We ran r2SCAN+rVV10 on amorphous Zn73Sn22In5 oxide (remark: a learned potential made the glass; this method failed its lab check; its conductivities tend to be low) and found that its AF thermal conductivity at 600 K is 0.886 W/m-K.

We ran r2SCAN+rVV10 on melt-quenched amorphous Hf0.57Sc0.43O1.78 (remark: a learned potential made the glass; this method failed its lab check; its conductivities tend to be low) and found that its AF thermal conductivity at 100 K is 0.424 W/m-K, its AF thermal conductivity at 150 K is 0.611 W/m-K, its AF thermal conductivity at 200 K is 0.752 W/m-K, its AF thermal conductivity at 250 K is 0.852 W/m-K, its AF thermal conductivity at 400 K is 1.01 W/m-K and its AF thermal conductivity at 500 K is 1.06 W/m-K.

When melt-quenched amorphous aluminum silicon oxynitride (Al0.78Si0.22O0.644N0.644) is calculated with r2SCAN+rVV10 (remark: a learned potential made the glass; this method failed its lab check; its conductivities tend to be low), the AF thermal conductivity at 100 K is 0.548 W/m-K, the AF thermal conductivity at 150 K is 0.892 W/m-K, the AF thermal conductivity at 200 K is 1.16 W/m-K, the AF thermal conductivity at 250 K is 1.35 W/m-K, the AF thermal conductivity at 400 K is 1.68 W/m-K and the AF thermal conductivity at 500 K is 1.79 W/m-K.

We ran r2SCAN+rVV10 on melt-quenched amorphous Zn0.56Ga0.29Zr0.15O1.29 (remark: a learned potential made the glass; this method failed its lab check; its conductivities tend to be low) and found that its AF thermal conductivity at 600 K is 0.978 W/m-K.

When melt-quenched amorphous Ti0.54Bi0.46O1.77 is calculated with r2SCAN+rVV10 (remark: a learned potential made the glass; this method failed its lab check; its conductivities tend to be low), the AF thermal conductivity at 600 K is 0.869 W/m-K.

We ran r2SCAN+rVV10 on melt-quenched amorphous Hf0.42Si0.34Al0.24O1.88 (remark: a learned potential made the glass; this method failed its lab check; its conductivities tend to be low) and found that its AF thermal conductivity at 100 K is 0.333 W/m-K, its AF thermal conductivity at 150 K is 0.468 W/m-K, its AF thermal conductivity at 200 K is 0.570 W/m-K, its AF thermal conductivity at 250 K is 0.648 W/m-K, its AF thermal conductivity at 400 K is 0.784 W/m-K and its AF thermal conductivity at 500 K is 0.831 W/m-K.

When amorphous Si32Te63Se5 is calculated with r2SCAN+rVV10 (remark: a learned potential made the glass; this method failed its lab check; its conductivities tend to be low), the AF thermal conductivity at 100 K is 0.106 W/m-K, the AF thermal conductivity at 150 K is 0.113 W/m-K, the AF thermal conductivity at 200 K is 0.117 W/m-K, the AF thermal conductivity at 250 K is 0.119 W/m-K, the AF thermal conductivity at 400 K is 0.122 W/m-K and the AF thermal conductivity at 500 K is 0.123 W/m-K.

When melt-quenched amorphous silicon-nitrogen-hydrogen (70 at.% Si, 22 at.% N and 8 at.% H, ρ = 2.144 g/cm³) is calculated with r2SCAN+rVV10 (remark: a learned potential made the glass; this method failed its lab check; its conductivities tend to be low), the AF thermal conductivity at 600 K is 0.705 W/m-K.